Q: What does r2SCAN+rVV10 give for monoclinic TiTaF (space group Cm)?
A: The d$_{interlayer}$ (bulk) is 11.74 Å and the nearest atom-pair distance across the interlayer gap is 2.84 Å.